CuS3O9 in Cc | r2SCAN and HSE06 | elastic stiffness C11: 45.3 GPa | elastic stiffness C12: 32.9 GPa | elastic stiffness C13: 31.2 GPa | elastic stiffness C22: 56.3 GPa | elastic stiffness C23: 30.6 GPa | elastic stiffness C33: 40.3 GPa
monoclinic Nb7CrBa8O28 in Cm | r²SCAN | formation energy per atom: -3.00 eV per atom
YPd2GeSi in I4mm | r²SCAN | mean Bader effective charge QB of Y: 1.78 e | mean Bader effective charge QB of Pd: -0.76 e | mean Bader effective charge QB of Ge: -0.46 e | mean Bader effective charge QB of Si: 0.19 e
monoclinic InScNa2Si4O12 in C2 | r²SCAN | Vzz at the Sc nucleus: 1.16 ×10²¹ V/m² | ηQ(Sc): 0.26 | magnitude of CQ(Sc): 6.17 MHz | highest-frequency Sc NQR line: 1.31 MHz | Vzz at the In nucleus: 2.00 ×10²¹ V/m² | ηQ(In): 0.57
Mg4Sb2O9 in P-3c1, Mg vacancy, site 4d at 1/3 2/3 0.31, in the growth that favours it most | r2SCAN with HSE06 band edges | E_form at the VBM (q = +3): 2.74 eV | E_form at the VBM (q = +2): 3.32 eV | E_form at the VBM (q = +1): 3.92 eV | E_form at the VBM (q = -1): 5.99 eV | E_form at the VBM (q = -2): 8.29 eV
orthorhombic Au2RhTa in Pmma | r²SCAN | minimum Ta–Rh interatomic distance: 2.61 angstrom | smallest gold–gold separation d_min: 2.81 angstrom
rhombohedral Al2ZnBa in R-3m, (11-20) surface plane, 4.3 Å thick film | PET-MAD-S 1.6 (machine-learned potential) | γ_surf: 0.74 J/m2
monoclinic PaK3F7 in Cm | r²SCAN | minimum Pa–F interatomic distance: 2.24 angstrom | minimum K–F interatomic distance: 2.60 angstrom
trigonal InMg2N in P-3m1 | r²SCAN | D_calc: 4.55 g/cm^3 | decomposition energy (negative if stable): 142 meV per atom | cohesive energy (E_coh): 3.13 eV per atom | DOS(EF): 0.27 per eV per atom
Mn7Pd9 in I4/mmm, at 600 K | r²SCAN | frequency ω at which the normalized cumulative κL reaches 50%: 67 cm^-1 | frequency ω at which the normalized cumulative κL reaches 90%: 136 cm^-1
monoclinic Mo5V4 in C2/m, (110) surface plane, 14.9 Å thick film | PBEsol | workfunction: 4.07 eV
monoclinic Sc3Ca2Sb4 in P2_1/c | r2SCAN+rVV10 | formation energy per atom: -1.15 eV per atom
Sc2Mn3Ir in C2/m | r²SCAN | formation energy per atom: -0.47 eV per atom
tetragonal Rh2LaSiP in I4mm | SOGGA | electronic density of states near the Fermi level (within about 0.4 eV): 0.502 states/eV per atom
AlBN2 in R3m, at 3 GPa | PBEsol | lowest zone-center optical phonon frequency (negative if imaginary): 300.5 cm^-1 | directionally averaged lattice thermal conductivity κL at 300 K: 39.10 W/m-K | 300 K lattice thermal conductivity (LTC) transverse to the c axis: 35.77 W/m-K | average κL at 300 K (isotopically pure): 39.66 W/m-K
monoclinic Pt2RhFe2 in C2/m | r²SCAN (remark: metallic, and in good metals electrons carry most of the heat) | ratio of bulk to shear moduli (K/G): 3.09 | speed of longitudinal sound waves: 4.72 km s⁻¹ | vt: 2.24 km s⁻¹ | vm: 2.52 km s⁻¹ | characteristic Debye temperature Θ: 311 K | κL,min: 0.88 W/m-K